Ti4IrBi2 [I4/mcm] by r2SCAN meta-GGA (remark: With all its spins parallel, the crystal lies 4.4 meV per spin above this order in r2SCAN, which is far less than in the model. So its spins don't follow the model, and none of these values can be relied on) → mean combined spin moment of each Ti atom and the polarization it induces 0.77 μ_B